Within HSE06 hybrid DFT, Tl4MoF7 [#12] is found to have a calculated minimum direct energy gap of 2.91 eV.
Within r2SCAN+rVV10, LaAcAs2 [#166] is found to have a hull distance of 7 meV atom⁻¹, an E_coh of 5.35 eV per atom, a crystal density of 6.86 g cm⁻³ and a DFT+SOC formation energy of -1.800 eV per atom.